{"formula": "orthorhombic SrRuO₃(010) on cubic ZrMo₂(100)", "xc": "r2SCAN+rVV10", "work of separation [J/m2]": 6.09, "shortest interatomic distance across the interface [Å]": 1.97, "Φ(SrRuO₃) − Φ(ZrMo₂) [eV]": 1.16}
{"formula": "orthorhombic TaIrTe₄(001) on hexagonal SrCuAs(101̄2)", "xc": "r2SCAN+rVV10", "remark": "this method failed a lab check: work of separation", "work of separation [J/m2]": 0.688}